DFT results

Task: estimate the r2SCAN result for Ni12Al4C (P4/mmm, No. 123).
Answer: resistivity times mean free path along worst axis 55.1 ×10⁻¹⁶ Ω m² and spin polarisation of current 26 %

Q: What does r2SCAN give for TiNi12Ge3 (P4/mmm, No. 123)?
A: The resistivity times mean free path along worst axis is 32.8 ×10⁻¹⁶ Ω m².

Q: What does r2SCAN give for FeRh3 (I4/mmm, No. 139)?
A: The resistivity times mean free path along worst axis is 22.7 ×10⁻¹⁶ Ω m².

Task: estimate the r2SCAN+rVV10 result for Sr3La2Pt4Zn2 (P-3m1, No. 164).
Answer: resistivity times mean free path along worst axis 45.1 ×10⁻¹⁶ Ω m²

Task: estimate the r2SCAN result for Y4PdGa3 (Pmm2, No. 25).
Answer: resistivity times mean free path along worst axis 62.9 ×10⁻¹⁶ Ω m² and spin polarisation of current 9 %

Q: What does r2SCAN give for CaMgPd (P-62m, No. 189)?
A: The resistivity times mean free path along worst axis is 19.3 ×10⁻¹⁶ Ω m².

Q: What does r2SCAN give for Y3Cu (Immm, No. 71)?
A: The resistivity times mean free path along worst axis is 26.9 ×10⁻¹⁶ Ω m².

Q: What does r2SCAN give for Hf2Pd2Sn (P4/mbm, No. 127)?
A: The resistivity times mean free path along worst axis is 32.7 ×10⁻¹⁶ Ω m².

Q: What does r2SCAN+rVV10 give for Y8As3Te4Se (R-3m, No. 166)?
A: The resistivity times mean free path along worst axis is 42.8 ×10⁻¹⁶ Ω m².

Q: What does r2SCAN give for Y2CrC2 (C2/m, No. 12)?
A: The resistivity times mean free path along worst axis is 56.2 ×10⁻¹⁶ Ω m².

Task: estimate the r2SCAN+rVV10 result for MgIn4Bi2 (Cmmm, No. 65).
Answer: resistivity times mean free path along worst axis 12.3 ×10⁻¹⁶ Ω m²

Q: What does r2SCAN+rVV10 give for La4GaTeSe2 (P2/m, No. 10)?
A: The resistivity times mean free path along worst axis is 33.3 ×10⁻¹⁶ Ω m².

Task: estimate the r2SCAN+rVV10 result for TiGeTe (P4/nmm, No. 129).
Answer: resistivity times mean free path along worst axis 145 ×10⁻¹⁶ Ω m²

Task: estimate the r2SCAN+rVV10 result for BaZrBi2 (R-3m, No. 166).
Answer: resistivity times mean free path along worst axis 77.4 ×10⁻¹⁶ Ω m²

Task: estimate the r2SCAN result for ScZrSi2 (Amm2, No. 38).
Answer: resistivity times mean free path along worst axis 35.0 ×10⁻¹⁶ Ω m²

Q: What does r2SCAN give for Cu2Se3 (Fdd2, No. 43)?
A: The resistivity times mean free path along worst axis is 77.4 ×10⁻¹⁶ Ω m².